BiK [No. 51] by vdW-DF-cx -> conventional cell volume 136.2 Å³, number of atoms in the cell 4
Ga2In3N2Sb3 [No. 5] by r2SCAN -> conventional cell volume (Z = 2) 468.6 Å³
Ba2LaTaO6 [C2/m] by HSE06 -> conventional cell volume 321.9 Å³, number of atoms in the cell 20, volume per atom 16.09 Å³
Nb3V2Ru3 [Amm2] by PET-OMat-S (machine-learned potential) -> conventional cell volume (16 atoms) 246.6 Å³
CaH4K2 [No. 139] by r2SCAN -> conventional cell volume 274.1 Å³, number of atoms in the cell 14, volume per atom 19.58 Å³
CdMgO4Zn2 [No. 156] by MACE-MPA-0 (machine-learned potential) -> conventional cell volume 214.1 Å³, number of formula units Z 2
AlIr2LaY [No. 5] by SevenNet-0 (machine-learned potential) -> conventional cell volume (Z = 2) 216.6 Å³
ScHf3C4 [R-3m] by r2SCAN -> conventional cell volume (hexagonal axes, 24 atoms) 301.4 Å³
HgIn2P4Sn [No. 121] by r2SCAN+rVV10 -> conventional cell volume (Z = 2) 404.6 Å³
HfTiO4 [P4/mmm] by r2SCAN -> conventional cell volume (6 atoms) 59.80 Å³, volume per atom 9.966 Å³
Ba3O9Ti2Zr [No. 164] by r2SCAN -> conventional cell volume 201.0 Å³, number of formula units Z 1
BaMgOSe [No. 6] by SevenNet-l3i5 (machine-learned potential) -> conventional cell volume 386.5 Å³, number of atoms in the cell 16, volume per atom 24.16 Å³
CCuNS [No. 186] by r2SCAN -> conventional cell volume 135.5 Å³, number of formula units Z 2
CoMgMnNi [No. 216] by MS-PBEl -> conventional cell volume (Z = 4) 202.0 Å³
Cs2Mo6O27Os2 [No. 147] by r2SCAN+U -> conventional cell volume (Z = 1) 740.0 Å³
PbSe4Sr3 [No. 129] by r2SCAN+rVV10 -> conventional cell volume 481.0 Å³, number of formula units Z 2
BaH2Cu3V2O10 [C2/m] by PBE -> conventional cell volume (Z = 2) 432.2 Å³
Ir2Li [No. 227] by HSE06 -> conventional cell volume (24 atoms) 377.6 Å³
AgF5Mg [No. 11] by r2SCAN -> conventional cell volume (Z = 2) 200.1 Å³, volume per atom 14.29 Å³
CSe8Si2Sn [No. 156] by SevenNet-l3i5 (machine-learned potential) -> conventional cell volume (Z = 1) 627.8 Å³
In4AlSb2P3 [Cm] by LDA -> conventional cell volume 539.5 Å³, number of atoms in the cell 20
GaGeMn [No. 139] by MACE-MPA-0 (machine-learned potential) -> conventional cell volume (12 atoms) 179.7 Å³
Ag3LiSe4Ti [No. 215] by r2SCAN+D3(BJ)-ATM -> conventional cell volume 224.9 Å³, number of formula units Z 1
AgAlGeS4 [No. 82] by HSE06 -> conventional cell volume 312.9 Å³, number of atoms in the cell 14
GdLuO3 [Pnma] by r2SCAN -> conventional cell volume (Z = 4) 274.8 Å³
AuCAs [P-3] by r2SCAN+rVV10 -> conventional cell volume (54 atoms) 937.4 Å³, volume per atom 17.36 Å³
CaO6Sn2Sr [No. 225] by PW91 -> conventional cell volume 546.7 Å³, number of formula units Z 4
ilmenite NaBiO3 [R-3] by r2SCAN+rVV10 -> conventional cell volume (hexagonal axes, Z = 6) 421.2 Å³, volume per atom 14.04 Å³
Co2NiRu [No. 123] by LAK (remark: doubtful) -> conventional cell volume (Z = 1) 50.26 Å³, volume per atom 12.56 Å³
Sr2Cu(SeO3)2Cl2 [P21/c] by r2SCAN -> conventional cell volume (Z = 2) 423.8 Å³
Ba4Cu2S3 [No. 164] by PBE -> conventional cell volume 275.7 Å³, number of atoms in the cell 9, volume per atom 30.63 Å³
In2Mg5Pd [No. 139] by mBEEF -> conventional cell volume (16 atoms) 319.4 Å³